| Formula | Space group | Method | Result |
|---|---|---|---|
| InAc2SbO7 | Imma | r2SCAN | unit cell volume (44 atoms) 659.6 Å³ |
| Bi4KO6I | P6/mmm | MACE-MPA-0 (machine-learned potential) | unit cell volume 346.1 Å³; number of formula units Z 1 |
| TaNb2AlCN3 | Pmm2 | r2SCAN | unit cell volume (8 atoms) 82.98 Å³; volume per atom 10.37 Å³ |
| scandium chromium boride (ScCrB4) | Cmmm | PBEsol | unit cell volume 209.9 Å³; number of atoms in the cell 24 |